First-principles data

With r2SCAN, we obtain for Sc₄CTe₂S (P2/m) a unscreened plasma energy of free electrons of 2.50 eV, a least unscreened plasma energy over polarisations of 1.47 eV, a lowest plasmon of 17.68 eV, a sunlight absorbed by an opaque piece of 62 %, a daylight through a 10 nm film of 45 % and a width of hyperbolic range of 0.00 eV.
With r2SCAN, we obtain for MgCa₁₂Sr₃ (P4/mmm) a unscreened plasma energy of free electrons of 2.97 eV, a least unscreened plasma energy over polarisations of 2.57 eV, a lowest plasmon of 4.14 eV, a width of clear window above plasmon of 0.00 eV, a plasmonic quality −ε1/ε2 at 633 nm of 2.2 and a sunlight absorbed by an opaque piece of 25 %.
With r2SCAN, we obtain for RhNiNb₆ (Pm3̄) a unscreened plasma energy of free electrons of 2.90 eV, a lowest plasmon of 21.05 eV, a plasmonic quality −ε1/ε2 at 633 nm of 0.16, a sunlight absorbed by an opaque piece of 31 %, a daylight through a 10 nm film of 11 % and a mean interband ε2 from 800 to 2500 nm of 76.
Calculations on Au₃Ba₂P (Pmm2) with r2SCAN yield a unscreened plasma energy of free electrons of 3.47 eV, a least unscreened plasma energy over polarisations of 2.23 eV, a sunlight absorbed by an opaque piece of 58 %, a daylight through a 10 nm film of 40 %, a width of hyperbolic range of 0.00 eV and a mean interband ε2 from 800 to 2500 nm of 12.
Calculations on BaAuBi2 (Cmcm) with r2SCAN+rVV10 yield a unscreened plasma energy of free electrons of 4.44 eV, a least unscreened plasma energy over polarisations of 1.81 eV, a lowest plasmon of 10.34 eV, a sunlight absorbed by an opaque piece of 47 %, a daylight through a 10 nm film of 35 % and a width of hyperbolic range of 0.18 eV.
With r2SCAN, we obtain for Au₂Mg₁₀Ba (Fmmm) a unscreened plasma energy of free electrons of 4.46 eV, a least unscreened plasma energy over polarisations of 3.69 eV, a lowest plasmon of 9.81 eV, a plasmonic quality −ε1/ε2 at 633 nm of 1.3, a sunlight absorbed by an opaque piece of 22 % and a daylight through a 10 nm film of 27 %.
With r2SCAN, we obtain for InIr₄La₂Si₃ (P4̄m2) a unscreened plasma energy of free electrons of 3.84 eV, a least unscreened plasma energy over polarisations of 3.06 eV, a lowest plasmon of 16.06 eV, a sunlight absorbed by an opaque piece of 46 %, a daylight through a 10 nm film of 26 % and a width of hyperbolic range of 0.00 eV.
With r2SCAN, we obtain for HfAgAu4 (C2/m) a unscreened plasma energy of free electrons of 5.20 eV, a least unscreened plasma energy over polarisations of 4.78 eV, a lowest plasmon of 10.15 eV, a sunlight absorbed by an opaque piece of 45 %, a daylight through a 10 nm film of 30 % and a width of hyperbolic range of 0.00 eV.
With r2SCAN, we obtain for SmRhSi3 (I4mm) a unscreened plasma energy of free electrons of 4.38 eV, a least unscreened plasma energy over polarisations of 3.93 eV, a lowest plasmon of 17.24 eV, a sunlight absorbed by an opaque piece of 42 %, a daylight through a 10 nm film of 21 % and a width of hyperbolic range of 0.00 eV.
Calculations on Ga₂PtNiLa (P4/nmm) with r2SCAN yield a unscreened plasma energy of free electrons of 4.24 eV, a least unscreened plasma energy over polarisations of 2.66 eV, a lowest plasmon of 13.45 eV, a plasmonic quality −ε1/ε2 at 633 nm of 0.41, a sunlight absorbed by an opaque piece of 38 % and a daylight through a 10 nm film of 32 %.
Calculations on CuRhNiNb (I4̄m2) with r2SCAN yield a unscreened plasma energy of free electrons of 4.68 eV, a least unscreened plasma energy over polarisations of 4.27 eV, a lowest plasmon of 12.91 eV, a sunlight absorbed by an opaque piece of 42 %, a daylight through a 10 nm film of 14 % and a width of hyperbolic range of 0.00 eV.
Calculations on Ca3RhPd (Fmmm) with r2SCAN yield a unscreened plasma energy of free electrons of 4.12 eV, a least unscreened plasma energy over polarisations of 3.23 eV, a lowest plasmon of 9.41 eV, a plasmonic quality −ε1/ε2 at 633 nm of 0.03, a sunlight absorbed by an opaque piece of 45 % and a daylight through a 10 nm film of 38 %.
With r2SCAN, we obtain for Zr2Co (I4/mcm) a unscreened plasma energy of free electrons of 2.65 eV, a least unscreened plasma energy over polarisations of 2.47 eV, a lowest plasmon of 17.10 eV, a plasmonic quality −ε1/ε2 at 633 nm of 0.15, a sunlight absorbed by an opaque piece of 37 % and a daylight through a 10 nm film of 18 %.
With r2SCAN, we obtain for Sc3NiRu2Ga3 (P-62m) a unscreened plasma energy of free electrons of 3.95 eV, a least unscreened plasma energy over polarisations of 3.13 eV, a lowest plasmon of 14.73 eV, a sunlight absorbed by an opaque piece of 39 %, a daylight through a 10 nm film of 22 % and a width of hyperbolic range of 0.00 eV.
Calculations on Pd₅Sc₆Ge (P2/m) with r2SCAN yield a unscreened plasma energy of free electrons of 4.09 eV, a least unscreened plasma energy over polarisations of 3.85 eV, a lowest plasmon of 12.08 eV, a plasmonic quality −ε1/ε2 at 633 nm of 0.57, a sunlight absorbed by an opaque piece of 41 % and a daylight through a 10 nm film of 55 %.
Calculations on Hf₂Sc₂C₃ (C2/m) with r2SCAN yield a unscreened plasma energy of free electrons of 2.46 eV, a least unscreened plasma energy over polarisations of 1.91 eV, a lowest plasmon of 19.24 eV, a sunlight absorbed by an opaque piece of 57 %, a daylight through a 10 nm film of 38 % and a width of hyperbolic range of 0.00 eV.
Calculations on Sn₆Ni₄Sr (I4̄2m) with r2SCAN yield a unscreened plasma energy of free electrons of 3.73 eV, a least unscreened plasma energy over polarisations of 3.46 eV, a lowest plasmon of 14.06 eV, a sunlight absorbed by an opaque piece of 40 %, a daylight through a 10 nm film of 20 % and a width of hyperbolic range of 0.00 eV.
With r2SCAN, we obtain for CdIrCa₂N (P4/mmm) a unscreened plasma energy of free electrons of 4.13 eV, a least unscreened plasma energy over polarisations of 4.01 eV, a lowest plasmon of 8.50 eV, a plasmonic quality −ε1/ε2 at 633 nm of 0.64 and a sunlight absorbed by an opaque piece of 43 %.
With r2SCAN, we obtain for Ag4Au3 (C2/m) a unscreened plasma energy of free electrons of 7.59 eV, a least unscreened plasma energy over polarisations of 7.07 eV, a plasmonic quality −ε1/ε2 at 633 nm of 4.6, a sunlight absorbed by an opaque piece of 17 %, a daylight through a 10 nm film of 56 % and a width of hyperbolic range of 0.00 eV.
With r2SCAN, we obtain for V2Co3Rh3 (Pmmm) a unscreened plasma energy of free electrons of 4.08 eV, a least unscreened plasma energy over polarisations of 3.82 eV, a lowest plasmon of 10.71 eV, a plasmonic quality −ε1/ε2 at 633 nm of 0.07, a sunlight absorbed by an opaque piece of 33 % and a daylight through a 10 nm film of 8 %.
With r2SCAN+rVV10, we obtain for EuRuB (P4/nmm) a unscreened plasma energy of free electrons of 2.82 eV, a least unscreened plasma energy over polarisations of 1.10 eV, a lowest plasmon of 13.05 eV, a sunlight absorbed by an opaque piece of 59 %, a daylight through a 10 nm film of 48 % and a width of hyperbolic range of 0.00 eV.
Calculations on IrNiFeW (I4̄m2) with r2SCAN yield a unscreened plasma energy of free electrons of 4.45 eV, a least unscreened plasma energy over polarisations of 4.02 eV, a lowest plasmon of 15.59 eV, a sunlight absorbed by an opaque piece of 39 %, a daylight through a 10 nm film of 13 % and a width of hyperbolic range of 0.00 eV.
With r2SCAN, we obtain for TaPd4Pt4 (I4/mmm) a unscreened plasma energy of free electrons of 5.24 eV, a least unscreened plasma energy over polarisations of 4.75 eV, a plasmonic quality −ε1/ε2 at 633 nm of 0.13, a sunlight absorbed by an opaque piece of 34 %, a daylight through a 10 nm film of 16 % and a width of hyperbolic range of 0.00 eV.
Calculations on BaCa5Mg6 (Cmmm) with r2SCAN yield a unscreened plasma energy of free electrons of 3.79 eV, a least unscreened plasma energy over polarisations of 3.46 eV, a lowest plasmon of 9.46 eV, a plasmonic quality −ε1/ε2 at 633 nm of 0.50, a sunlight absorbed by an opaque piece of 32 % and a daylight through a 10 nm film of 39 %.